Task: estimate the r2SCAN result for ScB₃C₃ (space group P6̄2m).
Answer: magnetic moment 0.00 μB/formula unit

Task: estimate the HISS result for Mn₄FePtNi₄ (space group P4mm) (remark: another spin order may be lower).
Answer: net magnetic moment 23.43 μB/formula unit

Q: What does r2SCAN+rVV10 give for Y₂SnSe (space group I4₁/amd)?
A: The total magnetic moment per formula unit is 0.00 μB.

Q: What does r2SCAN+U give for epsilon-FeO(OH) (space group Pmn2₁)?
A: The net magnetic moment is 0.00 μB/formula unit.

Task: estimate the r2SCAN result for Co₂Ni₃ (space group I4/mmm).
Answer: total magnetic moment 5.88 μB/formula unit

Task: estimate the r2SCAN+U result for FeTiTaO₆ (space group P4₂nm).
Answer: net magnetic moment 0.00 μB per formula unit

Task: estimate the vdW-DF2 result for Sc₃FeRh₂ (space group P4/mmm).
Answer: magnetic moment 0.00 μB/formula unit

Q: What does r2SCAN give for Tl₂VCl₅Br (space group I4mm) (remark: another spin order may be lower)?
A: The total magnetic moment per formula unit is 1.00 μB.

Q: What does PBEsol give for Mg₂ScCrO₆ (space group C2/m) (remark: another spin order may be lower)?
A: The total spin moment is 1.0 μB/formula unit.

Task: estimate the r2SCAN+U result for Li₈V₉O₁₂(AsO₄)₇ (space group Pm) (remark: the magnetic order is undecided).
Answer: net moment 8.00 μB/formula unit

Q: What does LDA give for KNaFeF₄ (space group I4mm)?
A: The magnetic moment is 0.00 μB per formula unit.

Task: estimate the LDA result for MnGa₄ (space group Im3̄m).
Answer: net magnetic moment 0.00 μB per formula unit

Task: estimate the r2SCAN result for Ac₂Ge₂O₇ (space group P2₁/c).
Answer: net magnetic moment 0.00 μB/formula unit

Q: What does PBE give for V₃WS₄Se₄ (space group P6̄m2) (remark: another spin order may be lower)?
A: The magnetic moment is 2.39 μB per formula unit.

Q: What does r2SCAN+rVV10 give for PdI₂Br (space group C2/m)?
A: The net moment per formula unit is 0.00 μB.

Q: What does r2SCAN give for Ga₃Al₂As₃Te₃ (space group P31m)?
A: The magnetic moment per formula unit is 0.00 μB.

Task: estimate the r2SCAN+rVV10 result for Cu2Pd3Te4 (space group P-3m1).
Answer: total magnetic moment 0.00 μB per formula unit

Q: What does r2SCAN give for RaMo₃Sb₃ (space group P6₃/m)?
A: The total spin moment is 0.00 μB/formula unit.

Task: estimate the PBEsol result for FeCo₂B (space group Pnma).
Answer: total magnetic moment 4.42 μB per formula unit

Task: estimate the HSE06 result for Mn₃CuN (space group P4̄m2).
Answer: total spin moment 0.00 μB/formula unit

Q: What does rev-vdW-DF2 give for FePbO3 (space group R-3)?
A: The net moment is 2.0 μB per formula unit.

Task: estimate the r2SCAN result for RhPd₃ (space group I4/mmm).
Answer: magnetic moment per formula unit 2.6 μB

Task: estimate the HSEsol result for B1 BaO.
Answer: magnetic moment 0.00 μB per formula unit

Q: What does PBEsol give for Al5Co2MnPtNi (space group Pm) (remark: another spin order may be lower)?
A: The total magnetic moment per formula unit is 0.98 μB.